formula  space group  system  method  remark  result
Zr3NbC4  Cmmm  -  r2SCAN  -  electron-phonon resistivity at 300 K 20 μΩ-cm
Dy₂Ni₁₂As₇  P6̄  -  r2SCAN  -  number of electrons in occupied 5d states per Dy atom 2.4; dysprosium 5d band centre (filled states only, Fermi level at zero) -3.36 eV; number of electrons in occupied 3d states per Ni atom 8.9; nickel 3d band centre (filled states only, Fermi level at zero) -2.13 eV; number of electrons in occupied 4s states per As atom 1.6; arsenic 4s band centre (filled states only, Fermi level at zero) -12.64 eV
Ti0.75Zr0.25O2  Pbca  random alloy  HSE06  -  calculated band gap including spin-orbit coupling 4.13 eV; calculated band-gap bowing 0.68 eV
Pb₂CoNpO₈  Cmmm  -  r2SCAN+U  -  EFG tensor eigenvalue V_zz for Pb 19.1 ×10²¹ V/m²; η_Q(Pb) 0.81; EFG tensor eigenvalue V_zz for Co -7.72 ×10²¹ V/m²; η_Q(Co) 0.28; size of the Co NMR quadrupolar coupling C_Q 78.4 MHz; position of the highest-frequency peak in the cobalt NQR spectrum 16.7 MHz
Cu2CdGeTe2S2  C2  -  r2SCAN  -  m*_DOS (electrons) 0.096 mₑ; effective density of states at the conduction band edge at 300 K 7.4e+17 per cm³; spacing of the two lowest CBs 1.38 eV; valence-band hole effective mass 0.54 mₑ; hole density-of-states effective mass 0.76 mₑ; effective density of states at the valence band edge at 300 K 1.7e+19 per cm³
C₁₂H₁₈Cl₂N₂PdS  P1̄  -  r2SCAN+SOC  -  spin-orbit-induced spin splitting in the valence band 0.00 meV; valence-band spin-splitting constant 0.00 eV Å; conduction band spin-splitting energy 0.00 meV; conduction band spin splitting parameter α_c 0.00 eV Å
ScIn2N3  P3m1  -  PBEsol  -  average volume per atom 15 Å³ per atom
hexagonal Dy(OH)₃  -  (101̄0) surface, against: GaAs  r2SCAN+rVV10  4f levels left out  depth of the valence band maximum below the vacuum level in semilocal DFT 5.81 eV; surface EA (semi-local DFT) 1.52 eV